L10 MnPd (space group P4/mmm); GGA-PBE (remark: not the ground state); volume of the conventional unit cell 30.36 Å³; number of atoms in the cell 2
KIrTe2 (space group P63/mmc); r²SCAN; volume of the conventional unit cell 226.6 Å³; number of atoms in the cell 8
YNiGeSi (space group No. 63); r²SCAN; volume of the conventional unit cell 268.3 Å³; number of formula units Z 4
Mg₂FeRu₃Os₂Si₈ (space group No. 2); r2SCAN+rVV10; volume of the conventional unit cell 439.7 Å³; number of formula units Z 2
Cs₃LiPd₂H₄ (space group No. 38); PET-MAD-S 1.6+D3(BJ) (machine-learned potential); volume of the conventional unit cell (20 atoms) 462.9 Å³
CGe₄Si (space group No. 156); MACE-MPA-0 (machine-learned potential); volume of the conventional unit cell 113.1 Å³; number of atoms in the cell 6; volume per atom 18.85 Å³
Cr3Si-type Nb₃Os; revPBE; volume of the conventional unit cell (Z = 2) 138.6 Å³
Li₂S (space group No. 136); rev-vdW-DF2; volume of the conventional unit cell (6 atoms) 108.7 Å³; volume per atom 18.12 Å³
VCrIr₆ (space group No. 123); r²SCAN; volume of the conventional unit cell (8 atoms) 110.6 Å³
BaSrPt₄Sn₂ (space group No. 187); r²SCAN; volume of the conventional unit cell 199.3 Å³; number of formula units Z 1
Os₂Al₃ (space group No. 139); r²SCAN; volume of the conventional unit cell 136.7 Å³; number of formula units Z 2; volume per atom 13.67 Å³
Si7C (space group Amm2); GGA-PBEsol; volume of the conventional unit cell 276.4 Å³; number of atoms in the cell 16
InGaBiBr (space group No. 186); vdW-DF-cx; volume of the conventional unit cell (8 atoms) 271.7 Å³; volume per atom 33.96 Å³
La2InTe (space group P4/mmm); r2SCAN+rVV10; volume of the conventional unit cell (Z = 1) 123.1 Å³; volume per atom 30.77 Å³
B2 IrAl; PET-OMAD-S (machine-learned potential); volume of the conventional unit cell (2 atoms) 26.71 Å³
HfTaNbAl₉ (space group No. 42); MACE-MPA-0 (machine-learned potential); volume of the conventional unit cell (48 atoms) 758.3 Å³